monoclinic Y4Au5Zn3 (Pm); DFT-r2SCAN; Y 4d orbital occupancy per atom 2.3; EF-referenced center of mass of the occupied Y 4d partial DOS -2.50 eV; Au 5d orbital occupancy per atom 9.6; EF-referenced center of mass of the occupied Au 5d partial DOS -5.03 eV; Zn 3d orbital occupancy per atom 10; EF-referenced center of mass of the occupied Zn 3d partial DOS -7.42 eV
Sr2Pt3Al5 (Cmc21); DFT-r2SCAN; Pt 5d orbital occupancy per atom 9.1; EF-referenced center of mass of the occupied Pt 5d partial DOS -3.74 eV; Al 3p orbital occupancy per atom 2.2; EF-referenced center of mass of the occupied Al 3p partial DOS -3.05 eV
orthorhombic La6RuZn5 (Immm); DFT-r2SCAN; Zn 3d orbital occupancy per atom 9.9; EF-referenced center of mass of the occupied Zn 3d partial DOS -7.20 eV
orthorhombic Pt6Cu5Sn (Immm); DFT-r2SCAN; Pt 5d orbital occupancy per atom 9.2; EF-referenced center of mass of the occupied Pt 5d partial DOS -3.17 eV; Cu 3d orbital occupancy per atom 9.7; EF-referenced center of mass of the occupied Cu 3d partial DOS -2.37 eV; Sn 5s orbital occupancy per atom 1.4; EF-referenced center of mass of the occupied Sn 5s partial DOS -8.70 eV